* Cu-substituted Ag5Zn8 (2 of 10 Ag sites): r²SCAN relative volume change upon formation from the pure elements -1.39 %, formation enthalpy -0.0514 eV/atom, ΔE vs. competing phases 0.0020 eV/atom
* Cu9Al4 IMC: r²SCAN relative volume change upon formation from the pure elements -3.79 %, formation enthalpy -289 kJ/mol, ΔE vs. competing phases -25 kJ/mol